Calculated properties

[a calculation of effective masses (r2SCAN on HSE06's structure, without spin-orbit coupling)] Li2CdGa2O5 (C222): separation ΔE between the top valence band and the next lower band at the hole band edge = 0.03 eV
[a calculation of effective masses (r2SCAN on HSE06+D3's structure, without spin-orbit coupling)] aluminium monoselenide (AlSe) (R-3m): separation ΔE between the top valence band and the next lower band at the hole band edge = 1.61 eV